Simulation summary

r²SCAN+U run on CoHfLi4O6 (space group C2) finished: magnetic moment per atom = 0.00 Bohr magnetons per atom
r²SCAN+rVV10 run on CLa6Sb2 (space group Fm-3m) finished: density = 7.01 g/cm³
r²SCAN with HSE06 band edges run on MgSe4Zn3 (space group P-43m), aluminum-for-zinc substitution (Al_Zn), in the growth environment that most promotes this defect finished: defect formation energy at the valence band maximum (q = +1) = -1.73 eV, defect formation energy at the valence band maximum (q = 0) = 0.88 eV, defect formation energy at the valence band maximum (q = -1) = 4.30 eV
r2SCAN meta-GGA run on MgO8Zn7 (space group P3m1), T/K = 300 finished: size of cubic forces relative to harmonic forces in per cent for classical thermal motion = 22, 4ph percentage of the scattering rate of heat-carrying modes = 10
r²SCAN+rVV10 run on Cu2K2SSe (space group Amm2) finished: principal EFG component Vzz at the S site = -5.41 ×10²¹ V/m², (Vxx − Vyy)/Vzz at the S site = 0.51, unsigned quadrupole coupling constant (QCC) of S = 9.08 MHz, highest S NQR frequency = 4.73 MHz
r2SCAN meta-GGA run on LiZr6Zn7 (space group R-3) finished: B0 = 95 GPa
r²SCAN+rVV10 run on NiSe6Zr2 (space group C2/m) finished: interband ε2 averaged over 800–2500 nm = 9.3
r2SCAN meta-GGA run on Rh5Pt (space group P4/mmm) (remark: without LO-TO splitting) finished: highest Γ-point phonon frequency = 235 cm^-1
PET-MAD-S 1.6 (machine-learned potential) run on PdPtTa2 (space group Cmmm) finished: lowest Γ-point phonon frequency excluding acoustic modes (imaginary reported as negative) = 57.52 cm^-1
r²SCAN with hybrid band edges run on 4H-SiC–Sc0.6La0.4O1.5 interface (remark: a learned potential made the glass) finished: valence-band edge of the semiconductor above that of the insulator = 1.817 eV
r²SCAN+rVV10 run on Ta-Ge-O glass (cation ratio Ta:Ge = 61:39) (remark: a learned potential made the glass) finished: density = 6.08 g/cm³
r2SCAN meta-GGA run on Hf2MnSb5Zr8 (space group I422) finished: smallest hafnium–hafnium separation d_min = 2.79 Å, dNN(Mn–Sb) = 2.79 Å, dNN(Hf–Sb) = 2.91 Å, dNN(Zr–Mn) = 2.92 Å
r²SCAN+rVV10 run on BaO10 (space group P4/mcc) finished: heat of formation = -0.47 eV per atom
HSE06 hybrid DFT run on As2CuLaMg (space group P3m1) finished: directional harmonic mean hole mass ⟨1/mh*⟩⁻¹ = 0.283 m0
r2SCAN meta-GGA run on Al3AuY (space group I4mm) finished: rigidity modulus = 44.0 GPa, Young modulus = 115 GPa, transverse contraction ratio = 0.31, density = 6.27 g/cm³, incompressibility K = 98.3 GPa, universal elastic anisotropy index = 0.72
r2SCAN meta-GGA run on B2 RuYb finished: density of electronic states at εF = 1.53 per eV per atom
r2SCAN meta-GGA run on InO6PtSr2 (space group P2_1/c) finished: magnetic moment per atom = 0.10 Bohr magnetons per atom
r²SCAN+rVV10 shifted to the HSE06 gap run on HfI4 (space group C2/c) finished: n∞ = 2.29, high-frequency dielectric constant = 5.26, refractive index at a wavelength of 589 nm = 2.48, long-wavelength birefringence = 0.061, birefringence at 589 nm = 0.084, Abbe's number = 8.0
r2SCAN meta-GGA run on Cu2LaPd (space group Cmcm) finished: bare conduction-electron plasma energy Ep = 3.90 eV, lowest unscreened intraband plasma energy over electric-field directions = 2.82 eV, energy of the lowest-lying plasmon = 11.87 eV, localized surface plasmon resonance quality factor −ε1/ε2 at 633 nm = 0.18, solar absorptance of an opaque sample = 41 %, visible light transmission (VLT) through a 10 nm film = 29 %
r2SCAN meta-GGA run on CdCs2F4 (space group I4/mmm) finished: convex hull distance ΔE_hull = 0.0 meV atom⁻¹, cohesive energy per atom = 3.63 eV per atom, density = 5.10 g/cm³
HSE06 hybrid DFT run on Co7K4O16 (space group P2_1) (remark: doubtful: the cell isn't fully relaxed) finished: heat of formation = -1.04 eV per atom
r²SCAN+U run on Ca2NiTeO6 (space group P21/c) finished: B0 = 151 GPa
r²SCAN+U run on SrFeF6 (space group R-3m) finished: on-site magnetic moment m_Fe = 3.52 Bohr magnetons
HSE06 hybrid DFT run on As4In2SnZn(1 1 0) surface (space group I-42m), ZnSnAs2 termination above As, from the bulk band edges finished: CBM depth below vacuum = 4.70 eV
RPA+ on HSE06's orbitals run on zinc blende AsB, diffusion of interstitial palladium, q=0 (remark: this method missed its lab check) finished: energy barrier for migration in three dimensions = 1.04 eV
r2SCAN meta-GGA run on Sr2Rh3PdSn4 (space group P-4m2) finished: ħω_p = 4.02 eV, r.m.s. Fermi speed = 4.52 ×10⁵ m/s, figure of merit ρ0λ = 14.8 ×10⁻¹⁶ Ω m², lowest plasma frequency ωp = 2.65 eV, maximum plasma frequency = 4.55 eV, product of bulk resistivity and mean free path (ρ0λ) along the optimal axis = 11.5 ×10⁻¹⁶ Ω m²
r2SCAN meta-GGA run on Nb12Ge3As (space group Pmmm) finished: Im ε_inter at ħω = 0.5 eV = 81, Im ε_inter at ħω = 0.75 eV = 54, Im ε_inter at ħω = 1 eV = 42, Im ε_inter at ħω = 1.25 eV = 42, Im ε_inter at ħω = 1.5 eV = 41, Im ε_inter at ħω = 2 eV = 27
TASK run on Y2Pt2O7 (space group Fd-3m) finished: calculated band gap Eg = 1.98 eV
r²SCAN+U run on CuCoAlO4 (space group P4122), at 600 K finished: wavenumber below which modes carry 50% of the heat in a polycrystal with 100 nm grains = 103 cm^-1, wavenumber below which modes carry 90% of the heat in a polycrystal with 100 nm grains = 225 cm^-1
r²SCAN+rVV10 run on R-3m LiPb(11-20) on I-43m Pd16S7(110) finished: minimum distance across the interface d_min = 2.30 Å
r²SCAN+rVV10 run on F-43m ZnSe(110) on Pm-3m SrTiO3(110) finished: separation work = 1.04 J m-2, minimum distance across the interface d_min = 2.01 Å, interface dipole potential = 1.57 eV
r2SCAN meta-GGA run on AlPt4Ti (space group Cmmm) (remark: without LO-TO splitting) finished: highest Γ-point phonon frequency = 360 cm^-1